Simulation summary

formula & symmetry & theory & result \\
\hline
ReCoB2 & Amm2 & r2SCAN+rVV10 & cell volume (Z = 2) 70.88 Å³; volume per atom 8.860 Å³ \\
SnPo & Pnma, #62 & vdW-DF-cx & cell volume 260.9 Å³; number of atoms in the cell 8 \\
Zr$_4$ZnCdO & P$\bar{1}$, #2 & HSE06 & cell volume (Z = 2) 259.1 Å³ \\
antifluorite Na2Se & Fm-3m & PBE & cell volume (12 atoms) 319.6 Å³ \\
NiPd$_2$Cu & P4/mmm, #123 & PBEsol & cell volume 51.20 Å³; number of formula units Z 1 \\
MgTi$_2$O$_4$ & I4/mmm, #139 & SevenNet-0 (machine-learned potential) & cell volume 147.9 Å³; number of formula units Z 2 \\
Cu$_2$HgSnTeSe$_3$ & Cm, #8 & r2SCAN+rVV10 & cell volume 409.6 Å³; number of formula units Z 2 \\
LuN & Fm-3m & r2SCAN+D4 & cell volume 104.6 Å³; number of formula units Z 4 \\
Ra2DyNbO6 & Fm-3m & r2SCAN & cell volume 623.6 Å³; number of formula units Z 4; volume per atom 15.59 Å³ \\
Ta$_2$Nb & C2/m, #12 & HSE06 & cell volume (Z = 2) 108.2 Å³ \\
ZrTi2AgN & P4/mmm & vdW-DF3-opt2 & cell volume 76.13 Å³; number of atoms in the cell 5 \\
Ca$_3$Si$_4$ & P$\bar{3}$m1, #164 & r2SCAN & cell volume 177.0 Å³; number of formula units Z 1 \\
cobalt distannide & I4/mcm, #140 & r2SCAN+rVV10 & cell volume (12 atoms) 214.8 Å³ \\
CaMnFeAs$_2$ & I$\bar{4}$m2, #119 & PBEsol & cell volume 166.7 Å³; number of formula units Z 2; volume per atom 16.67 Å³ \\
YUS4 & C2/m & r2SCAN+rVV10 & cell volume (12 atoms) 316.3 Å³ \\
K$_4$FeCrO$_8$ & Pmn2$_1$, #31 & r2SCAN+U & cell volume 458.6 Å³; number of formula units Z 2 \\